Simulation summary

Crystal & Symmetry & System & lab value & Theory & Remark & Result \\
\hline
Sc$_2$Ga$_2$Al$_3$ & C2/m & - & - & r2SCAN meta-GGA & - & absorption of a small sphere in water (400 to 700 nm) 13 μm²/μm³; absorption of a small sphere in water (700 to 1350 nm) 5.1 μm²/μm³ \\
Zr$_3$Rh$_4$Si$_4$ & Immm & - & - & r2SCAN meta-GGA & - & plasma frequency 3.45 eV; rms Fermi velocity 3.74 ×10⁵ m/s; resistivity times mean free path 16.8 ×10⁻¹⁶ Ω m²; lowest plasma frequency 2.51 eV; highest plasma frequency 4.43 eV; resistivity times mean free path along best axis 10.6 ×10⁻¹⁶ Ω m² \\
ZnAs2 & P21/c & Mn substituting for As (site 3 of 4), 1 in 16 & undoped ZnAs2 (P21/c): band gap 0.92 eV & PBE0 & - & computed widest gap near the Fermi level 1.309 eV; computed gap between filled and empty levels 1.309 eV; net spin moment of the cell 4 μB; largest spin moment on one atom 4.220 μB \\
Ca3Mg4La & P4/mmm & neutral Ca interstitial, 32-atom cell & - & r2SCAN-L & - & density of states within about 0.4 eV of the Fermi level 0.850 states/eV per atom \\
MnCoNiSb & F-43m & Mössbauer signal from 121Sb nuclei & - & r2SCAN meta-GGA & - & isomer shift against InSb (Sb) 3.04 mm/s; quadrupole coupling (Sb) 0.00 mm/s \\
BiMg$_2$VO$_6$(110) surface & Cmcm & top layer MgO, then 2 O, from the bulk band edges & - & HSE06 hybrid DFT & - & surface electron affinity 2.5 eV \\
Si$_6$CSn$_4$Ge & P1 & under 4 GPa & - & PET-OMAD-S (machine-learned potential) & - & volume 21 Å³ per atom \\
Sb$_2$AsS$_2$ & C2/m & tin substituting for arsenic, 1 out of 6 & - & r2SCAN+rVV10 & doubtful: it includes the strain energy of another functional's geometry & substitution energy 0.8 eV \\
RhPt$_5$ & P4/mmm & - & - & r2SCAN meta-GGA & - & resistivity times mean free path along worst axis 8.01 ×10⁻¹⁶ Ω m² \\
PtCoO$_2$(01-12) (R-3m)/BaTiO$_3$(010) (Amm2) & - & - & - & r2SCAN+rVV10 & this method failed a lab check: work of separation & work of separation 0.90 J/m² \\
Na$_2$CdGeS$_4$ & Pmn2$_1$ & - & - & HSE06 hybrid DFT & - & computed least direct gap 2.89 eV; computed band gap with spin-orbit coupling 2.89 eV; density 2.93 g/cm³; energy above competing phases 19 meV/atom \\
Ca$_2$Ni$_2$Si & Fdd2 & - & - & r2SCAN meta-GGA & - & shear modulus 32.5 GPa; Young's modulus 84.8 GPa; Poisson ratio 0.30; density 4.03 g/cm³; hydrostatic bulk modulus 71.4 GPa; universal anisotropy index 0.28 \\
PbTiO$_3$ & P2$_1$/m & - & PbTiO3 (P4mm): Young's modulus 81 GPa (298 K), density 7.78 g/cm³ (ceramic); PbTiO3 (perovskite, P4mm): Poisson's ratio 0.2 (ceramic, approximate); PbTiO3 (tetragonal perovskite, P4mm): bulk modulus 85.7 GPa (X-ray diffraction) & r2SCAN+rVV10 & - & shear modulus 30.1 GPa; Young's modulus 77.5 GPa; Poisson ratio 0.29; density 7.24 g/cm³; hydrostatic bulk modulus 39.2 GPa; universal anisotropy index 8.1 \\
Ti$_2$NbTe & P4/mmm & - & - & r2SCAN meta-GGA & - & absorption of a small sphere in water (400 to 700 nm) 13 μm²/μm³; absorption of a small sphere in water (700 to 1350 nm) 4.1 μm²/μm³ \\
K$_2$NaAgCl$_4$ & Imma & - & - & r2SCAN+rVV10 & - & computed band gap 3.6 eV \\
KZnSb & F-43m & - & - & DFT (PBEsol) & - & lowest optical phonon at the zone centre (negative if imaginary) 126.8 cm⁻¹ \\